DFT results

crystal  symmetry  system  lab value  functional  remark  result
CaLaRh2Al  Imm2  -  -  r²SCAN  -  volume 21.4 Å³ per atom
La-Mg-Ag-Sn compound La2MgAg4Sn3  P-4m2, No. 115  -  -  r²SCAN  -  calculated band gap with spin-orbit coupling 0.00 eV
Ba1 Mo1 O6 Se1  P21/c, No. 14  -  -  HSE  -  calculated least direct gap 4.55 eV; calculated band gap with spin-orbit coupling 4.41 eV
francium thallium scandium chloride Fr2TlScCl6  Fm-3m, No. 225  -  -  r2SCAN+rVV10  -  volume 33.1 Å³ per atom
As4 P1 S3 Sc8  R-3m, No. 166  -  -  r²SCAN  -  shear modulus 67.5 GPa; Young's modulus 164 GPa; Poisson ratio 0.22; density 4.24 g/cm³; hydrostatic bulk modulus 96.9 GPa; universal anisotropy index 0.33
InAl2P3  Cc  -  -  r²SCAN  -  largest Pockels coefficient 1.63 pm/V; largest n3r 37.0 pm/V; largest n3r over the permittivity along the field 3.54 pm/V
Zr3N4  Fd-3m  -  -  r2SCAN with spin–orbit coupling  The undoped crystal's own electrons and holes change the coefficient by 10 μV/K or more up to 10¹⁸ per cm³ at 900 K, and the second set's often at heavier doping and lower temperature too. Those values hang on the gap, and on giving electrons and holes the same relaxation time. r2SCAN usually makes a gap too narrow. HSE06 gives these bands a gap of 1.59 eV  undoped Seebeck coefficient with scattering by density of states (600 K) -783 μV/K; undoped Seebeck coefficient with scattering by density of states (900 K) -540 μV/K
Co-Rh-Pt compound Co2Rh3Pt4  C2/m, No. 12  -  -  r²SCAN  -  field gradient Vzz (Co) 4.69 ×10²¹ V/m²; quadrupole coupling size (Co) 47.6 MHz; highest NQR line (Co) 10.1 MHz
Ba-Ag-Sn compound Ba3Ag2Sn2  C2/m, No. 12  -  -  r²SCAN  -  field gradient Vzz (Ag) 14.9 ×10²¹ V/m²; field gradient's asymmetry (Ag) 0.54; field gradient Vzz (Sn) 13.5 ×10²¹ V/m²; field gradient's asymmetry (Sn) 0.34
LaPdAuGe2  P4/nmm  -  -  r²SCAN  -  plasma frequency 4.97 eV; rms Fermi velocity 7.23 ×10⁵ m/s; resistivity times mean free path 15.0 ×10⁻¹⁶ Ω m²; lowest plasma frequency 3.99 eV; highest plasma frequency 5.40 eV; resistivity times mean free path along best axis 12.9 ×10⁻¹⁶ Ω m²
yttrium cobalt nickel germanide Y2CoNi3Ge4  P-4m2, No. 115  -  -  r²SCAN  -  net moment 0.00 μB per atom
La-Ir-Ag compound La8Ir4Ag  C2/m, No. 12  -  -  r²SCAN  -  bulk modulus 43 GPa
gallium zirconium chloride Ga2ZrCl6  P21/c, No. 14  -  -  r2SCAN+rVV10  -  calculated band gap 2.79 eV
gold silicide Au2Si  Cmcm, No. 63  -  -  TM  doubtful: it relaxed to a cell whose proportions differ from the given one's by over 8%  volume 18.3 Å³ per atom
orthorhombic PtSi (101)/tetragonal AgGaS2 (110) Schottky contact  -  -  -  r2SCAN+rVV10 with HSE06 band edges  this method failed a lab check: a barrier's change between two metals on one substrate  electron barrier 0.86 eV; hole barrier 1.42 eV
silver gallium sulfide AgGaS2  R-3m, No. 166  -  AgGaS2 (chalcopyrite, I-42d): density 4.72 g/cm³ (X-ray)  r²SCAN  -  density 4.920 g/cm³; mean distance to the nearest neighbour 2.378 Å; lattice constant a 3.586 Å; lattice constant c 21.97 Å; mean distance from the S site to its 4 nearest neighbours 2.425 Å
Ni2ZrSb  P63/mmc  -  -  r²SCAN  -  plasma energy 3.2 eV; root mean square Fermi speed 0.28 ×10⁶ m/s; states of both spins at Fermi level 0.77 per eV per atom; electron phonon coupling lambda 0.52; transport electron phonon coupling 0.57; phonon energy below which half of the transport coupling lies 15 meV
Fm-3m CaF2(111) on C2/c BiVO4(110)  -  -  -  r2SCAN+rVV10 with HSE06 band edges  -  valence offset (film less substrate) -2.84 eV; conduction offset (film less substrate) 3.51 eV
Sr2FeMoO6  I4/m  (101) surface, ending in O over SrO, O and Mo and, on the other side, ending in Fe over O  -  r²SCAN  -  mean surface energy 1.19 J/m²; mean tensile surface stress averaged over directions -1.4 N/m
V-Ru-Pt compound V2Ru3Pt3  Pmmm, No. 47  -  -  r²SCAN  -  calculated band gap 0.00 eV
Ni-Ga-Al compound Ni2GaAl4  R-3m, No. 166  -  -  r²SCAN  -  mean Bader charge (Ni) -3.08 e; mean Bader charge (Ga) -0.35 e; mean Bader charge (Al) 1.63 e
Ga4Se3S  P63mc  -1.2% biaxial strain in the (0001) plane  -  SevenNet-0+D3(BJ) (machine-learned potential)  -  lowest optical phonon at the zone centre (negative if imaginary) 10.59 cm⁻¹
magnesium cadmium zinc sulfide Mg2Cd2ZnS5  P1, No. 1  P1 ordering, 55% unlike pairs  -  r²SCAN  -  calculated band gap 2.55 eV
ZnSnVF6  P-31c  -  -  r2SCAN with spin–orbit coupling  -  orbital moments (spins along c, V) -0.028 μB; orbital moments (spins along [1 −1 0], V) -0.027 μB
Ag1 La3 S7 Si1  P63, No. 173  phosphorus substituting for silicon  -  r2SCAN with HSE06 band edges  further charges may be stable  zero phonon line (hole capture at charge -3) 2.33 eV; relaxation energy (hole capture at charge -3) 0.65 eV; mean phonon energy (hole capture at charge -3) 26 meV; lower bound on the Huang Rhys factor (hole capture at charge -3) 24.7; classical barrier to nonradiative capture (hole capture at charge -3) 1.09 eV; emission peak if radiative (hole capture at charge -3) 1.68 eV
Al2 Se2 Te1  I41md, No. 109  interstitial selenium  -  HSE  -  transition level above valence band (+1/0) 0.30 eV; transition level below conduction band (+1/0) 2.99 eV; transition level above valence band (0/-1) 2.29 eV; transition level below conduction band (0/-1) 0.99 eV
Ni-Sn compound Ni7Sn  P-6m2, No. 187  -  -  SevenNet-0 (machine-learned potential)  -  volume 11.8 Å³ per atom
strontium hafnium cobalt oxide Sr4HfCoO8  Cmmm, No. 65  neutral strontium-site vacancy (site 2 of 2), 28-site supercell  -  HSE  doubtful  calculated widest gap near the Fermi level 1.571 eV
HfRhP  F-43m  -  -  SevenNet-l3i5+D3(BJ) (machine-learned potential)  -  volume 17.0 Å³ per atom
B1 F1 N2 Sr2(210) surface  Pnma, No. 62  N-terminated, with F beneath, from the bulk band edges  -  HSE  -  surface ionization energy 4.48 eV
La4 O8 Si1  Pnma, No. 62  -  -  r²SCAN  -  rms displacement at 298 K (O, a) 0.100 Å; rms displacement at 298 K (O, b) 0.089 Å; rms displacement at 298 K (O, c) 0.091 Å
SrTiN2  P4/nmm  Cr on Ti's site, in the growth that favours it most  -  r2SCAN with HSE06 band edges  further charges may be stable  formation energy with Fermi level at valence band top (charge +2) -1.23 eV; formation energy with Fermi level at valence band top (charge +1) -0.91 eV